First-principles data

AlIn3P3Sb [Cm]; PBEsol; E_f: -0.2 eV atom⁻¹
CuPt2Se4 [Fd-3m]; r2SCAN; E_f: -0.4 eV atom⁻¹
Zr2ZnAl [I4/mmm]; PBEsol; E_f: -0.4 eV atom⁻¹
F4LiMo [P21/c]; r2SCAN+U; E_f: -2.9 eV atom⁻¹
SrIrIn2 [Cmcm]; LDA (remark: doubtful: it includes the strain energy of another functional's geometry); E_f: -0.4 eV atom⁻¹
InNHF [P21]; HSE06+D3; E_f: -1.1 eV atom⁻¹
NiPdZr4 [I422]; mBEEF; E_f: -0.4 eV atom⁻¹
Fe3Mn2Pd3 [P-4m2]; r2SCAN; E_f: -0.1 eV atom⁻¹
CdZn3Te4 [I-42m]; PBEsol; E_f: -0.4 eV atom⁻¹
C11H9ClN2O2 [P-1]; r2SCAN+rVV10; E_f: -0.2 eV atom⁻¹
skutterudite LaRu4Sb12; r2SCAN; E_f: -0.4 eV atom⁻¹
Al2Mg3PtY3 [P-62m]; r2SCAN; E_f: -0.6 eV atom⁻¹
GaGe3Rh4Sr2 [P-4m2]; r2SCAN; E_f: -0.8 eV atom⁻¹
AlPd2Pt [P4/mmm]; HSE06; E_f: -0.8 eV atom⁻¹
IrTe4V [Pmn21]; r2SCAN+rVV10; E_f: -0.4 eV atom⁻¹
AuCuIn6Pd8 [I4/mmm]; LDA (remark: doubtful: it includes the strain energy of another functional's geometry); E_f: -0.4 eV atom⁻¹
HoO8RbS2 [P-3]; r2SCAN; E_f: -2.3 eV atom⁻¹
Bi2CaZr [R-3m]; LDA (remark: doubtful: it includes the strain energy of another functional's geometry); E_f: -0.6 eV atom⁻¹